Calculated properties

Task: estimate the r²SCAN+DMFT at 600 K with a fixed double counting result for β1-NiZn.
Answer: magnetic-ion share of the DMFT DOS at the gap edge where that share is smaller (0 if gapless or if a wide band sets the gap) 0.00 %

Task: estimate the r²SCAN+DMFT at 600 K result for ZnMo2O6 [P321, No. 150] (double counting: following, bands: r2scan, kelvin: 600).
Answer: magnetic-ion share of the DMFT DOS at the gap edge where that share is smaller (0 if gapless or if a wide band sets the gap) 0.00 %

Q: What does PBEsol+DMFT at 600 K with a fixed double counting give for Nb3Ni3C [Fd-3m, No. 227]?
A: The magnetic-ion share of the DMFT DOS at the gap edge where that share is smaller (0 if gapless or if a wide band sets the gap) is 0.00 %.

Q: What does PBEsol+DMFT at 600 K with a fixed double counting give for MgCoCuSn [F-43m, No. 216] (double counting: fixed, bands: pbesol, kelvin: 600)?
A: The magnetic-ion share of the DMFT DOS at the gap edge where that share is smaller (0 if gapless or if a wide band sets the gap) is 0.00 %.

Q: What does PBEsol+DMFT at 600 K with a fixed double counting give for Fe7Al8 [C2/m]?
A: The magnetic-ion share of the DMFT DOS at the gap edge where that share is smaller (0 if gapless or if a wide band sets the gap) is 0.00 %.

Q: What does PBEsol+DMFT at 600 K with U = 4.5 eV give for Cs2MoCl6 [Fm-3m, No. 225] (u: 4.5, double counting: following, bands: pbesol, kelvin: 600)?
A: The magnetic-ion share of the DMFT DOS at the gap edge where that share is smaller (0 if gapless or if a wide band sets the gap) is 0.00 %.

Q: What does PBEsol+DMFT at 600 K give for BaMn2O4 [P21/m, No. 11]?
A: The magnetic-ion share of the DMFT DOS at the gap edge where that share is smaller (0 if gapless or if a wide band sets the gap) is 56 %.

Q: What does r²SCAN+DMFT at 600 K with a fixed double counting give for TiWFe3Be [P63mc] (double counting: fixed, bands: r2scan, kelvin: 600)?
A: The magnetic-ion share of the DMFT DOS at the gap edge where that share is smaller (0 if gapless or if a wide band sets the gap) is 0.00 %.